| crystal | symmetry | theory | remark | Sommerfeld constant [mJ/(mol K²)] |
|---|---|---|---|---|
| SmNi2Sb2 | I4/mmm | PBEsol+DMFT | not the ground state | 4.780 |